Computed values

With r2SCAN, we obtain for GaHf4N2 in No. 194 an enthalpy of formation of -1.29 eV/atom.

With r2SCAN+rVV10, we obtain for PrB2O4Cl in P21 a ρ of 4.12 g/cm³ and an energy relative to competing phases of 32 meV per atom.

With HSE06, we obtain for ScCsBr4 in No. 62 an enthalpy of formation of -1.92 eV/atom.

With r2SCAN shifted to the HSE06 gap, we obtain for pyrochlore samarium stannate a photon energy hν at the 10 per micron onset of direct absorption of 5.73 eV, a 589 nm absorption coefficient due to k-conserving transitions of 0.00 per μm and an ideal solar cell efficiency for a 0.5 μm thick absorber with direct absorption only of 0.0 %.

With r2SCAN, we obtain for NbBiCa2O6 in No. 148 (remark: without LO-TO splitting) a highest Γ-point phonon frequency of 734 1/cm.

Calculations on MnPb9Ca5Si9O33 in No. 174 with r2SCAN+U yield a vibrational free energy F_vib at T = 50 K of 72 meV per atom, a vibrational free energy F_vib at T = 100 K of 69 meV per atom, a vibrational free energy F_vib at T = 200 K of 56 meV per atom, a vibrational free energy F_vib at T = 298 K of 37 meV per atom, a vibrational free energy F_vib at T = 600 K of -59 meV per atom and a vibrational free energy F_vib at T = 1000 K of -239 meV per atom.

With PET-OMAD-S (machine-learned potential), we obtain for AlRbPH in No. 186 ((0001) biaxial strain, ε_∥ = +3%, ε_⊥ = 0) a frequency of the lowest Γ-point optical mode (negative values denote imaginary frequencies) of 57.13 1/cm.

With r2SCAN, we obtain for ZnIrRh14 in No. 38 a DOS(E_F) of 1.22 per eV per atom.